Simulation summary

Formula	Space group	Theory	Result
Sc2SbTe	R3m	PET-OMat-S (machine-learned potential)	unit cell volume (hexagonal axes) 311.1 Å³; number of atoms in the cell 12
diamond (C)	-	revPBE	unit cell volume (8 atoms) 45.94 Å³
antiperovskite Sc3InB	Pm-3m	r²SCAN+rVV10	unit cell volume (Z = 1) 101.8 Å³
K1 La1 O6 Ti2	R3	r2SCAN	unit cell volume (hexagonal axes) 358.8 Å³; number of formula units Z 3; volume per atom 11.96 Å³